First-principles data

At the HSE06 + SOC level, conduction electrons in SrCuTeF (P4/nmm) shows a largest ratio of power factor to scattering time at 300 K of 8.6 ×10¹⁰ W/(m K² s), a largest ratio of power factor to scattering time at 600 K of 34 ×10¹⁰ W/(m K² s) and a largest ratio of power factor to scattering time at 900 K of 66 ×10¹⁰ W/(m K² s). At the HSE06 + SOC level, conduction electrons in In₄S₃ (Pnnm) shows a highest power factor normalised by the relaxation time at 300 K with a Seebeck coefficient of magnitude no less than 100 microvolts per K of 2.4 ×10¹⁰ W/(m K² s) and a highest power factor normalised by the relaxation time at 600 K with a Seebeck coefficient of magnitude no less than 100 microvolts per K of 18 ×10¹⁰ W/(m K² s). At the HSE06 + SOC level, hole-type charge carriers in Ag₂AuPS₄ (Fmm2) shows a largest ratio of power factor to scattering time at 300 K of 15 ×10¹⁰ W/(m K² s), a largest ratio of power factor to scattering time at 600 K of 32 ×10¹⁰ W/(m K² s) and a largest ratio of power factor to scattering time at 900 K of 42 ×10¹⁰ W/(m K² s). At the HSE06 + SOC level, hole-type charge carriers in Ba₃SnO₅ (I4/mcm) shows a largest ratio of power factor to scattering time at 300 K of 44 ×10¹⁰ W/(m K² s), a largest ratio of power factor to scattering time at 600 K of 77 ×10¹⁰ W/(m K² s) and a largest ratio of power factor to scattering time at 900 K of 91 ×10¹⁰ W/(m K² s). According to HSE06 + SOC, hole-type charge carriers in ZnSnAs₂ (R3m) has a highest power factor normalised by the relaxation time at 600 K with a Seebeck coefficient of magnitude no less than 100 microvolts per K of 16 ×10¹⁰ W/(m K² s). According to HSE06 + SOC, hole-type charge carriers in GaF₃ (Cmcm) (remark: The holes are so heavy that they may hop rather than move in bands, which the calculation assumes) has a largest ratio of power factor to scattering time at 300 K of 6.8 ×10¹⁰ W/(m K² s), a largest ratio of power factor to scattering time at 600 K of 9.1 ×10¹⁰ W/(m K² s) and a largest ratio of power factor to scattering time at 900 K of 9.9 ×10¹⁰ W/(m K² s). At the HSE06 + SOC level, holes in MgCd3O4 (P-43m) shows a largest ratio of power factor to scattering time at 300 K of 49 ×10¹⁰ W/(m K² s), a largest ratio of power factor to scattering time at 600 K of 72 ×10¹⁰ W/(m K² s) and a largest ratio of power factor to scattering time at 900 K of 78 ×10¹⁰ W/(m K² s). At the r2SCAN + SOC level, hole-type charge carriers in BiF₅ (I4/m) (remark: The holes are so heavy that they may hop rather than move in bands, which the calculation assumes) shows a largest ratio of power factor to scattering time at 300 K of 15 ×10¹⁰ W/(m K² s), a largest ratio of power factor to scattering time at 600 K of 17 ×10¹⁰ W/(m K² s) and a largest ratio of power factor to scattering time at 900 K of 16 ×10¹⁰ W/(m K² s). At the HSE06 + SOC level, conduction electrons in LaPdSbO₆ (P312) shows a largest ratio of power factor to scattering time at 300 K of 14 ×10¹⁰ W/(m K² s), a largest ratio of power factor to scattering time at 600 K of 28 ×10¹⁰ W/(m K² s) and a largest ratio of power factor to scattering time at 900 K of 31 ×10¹⁰ W/(m K² s). According to HSE06 + SOC, hole-type charge carriers in Sn₂Te₅ (C2/m) has a largest ratio of power factor to scattering time at 300 K of 8.8 ×10¹⁰ W/(m K² s), a largest ratio of power factor to scattering time at 600 K of 23 ×10¹⁰ W/(m K² s) and a largest ratio of power factor to scattering time at 900 K of 39 ×10¹⁰ W/(m K² s). According to r2SCAN + SOC, hole-type charge carriers in β-Ag₂Te (remark: The undoped crystal's own electrons and holes change the coefficient by 10 μV/K or more up to 10²⁰ per cm³ at 300 K, up to 10²⁰ at 600 K and up to 10²⁰ at 900 K, and the second set's often at heavier doping and lower temperature too. Those values hang on the overlap, and on giving electrons and holes the same relaxation time. r2SCAN can close a real gap. HSE06 gives these bands a gap of 0.03 eV) has a largest ratio of power factor to scattering time at 300 K of 20 ×10¹⁰ W/(m K² s), a largest ratio of power factor to scattering time at 600 K of 47 ×10¹⁰ W/(m K² s) and a largest ratio of power factor to scattering time at 900 K of 65 ×10¹⁰ W/(m K² s). At the r2SCAN + SOC level, conduction electrons in AgCuAl₂Te₄ (I4̄) shows a largest ratio of power factor to scattering time at 300 K of 17 ×10¹⁰ W/(m K² s), a largest ratio of power factor to scattering time at 600 K of 48 ×10¹⁰ W/(m K² s) and a largest ratio of power factor to scattering time at 900 K of 74 ×10¹⁰ W/(m K² s). At the r2SCAN + SOC level, conduction electrons in L12 YAl₃ (Pm3̄m) (remark: The undoped crystal's own electrons and holes change the coefficient by 10 μV/K or more up to 10²¹ per cm³ at 300 K, up to 10²¹ at 600 K and up to 10²¹ at 900 K, and the second set's often at heavier doping and lower temperature too. Those values hang on the overlap, and on giving electrons and holes the same relaxation time. r2SCAN can close a real gap. HSE06 gives these bands no gap) shows a largest ratio of power factor to scattering time at 600 K of 0.011 ×10¹⁰ W/(m K² s) and a largest ratio of power factor to scattering time at 900 K of 0.16 ×10¹⁰ W/(m K² s). According to HSE06 + SOC, electrons in Zr(SO4)2 (Pnma) has a largest ratio of power factor to scattering time at 300 K of 15 ×10¹⁰ W/(m K² s), a largest ratio of power factor to scattering time at 600 K of 24 ×10¹⁰ W/(m K² s) and a largest ratio of power factor to scattering time at 900 K of 28 ×10¹⁰ W/(m K² s). According to r2SCAN + SOC, conduction electrons in SrNb₂O₆ (Pbam) has a largest ratio of power factor to scattering time at 300 K of 5.9 ×10¹⁰ W/(m K² s), a largest ratio of power factor to scattering time at 600 K of 16 ×10¹⁰ W/(m K² s) and a largest ratio of power factor to scattering time at 900 K of 24 ×10¹⁰ W/(m K² s). According to HSE06 + SOC, hole-type charge carriers in Hg₂ZnSe₃ (Cc) has a highest power factor normalised by the relaxation time at 300 K with a Seebeck coefficient of magnitude no less than 100 microvolts per K of 5.8 ×10¹⁰ W/(m K² s) and a highest power factor normalised by the relaxation time at 600 K with a Seebeck coefficient of magnitude no less than 100 microvolts per K of 22 ×10¹⁰ W/(m K² s).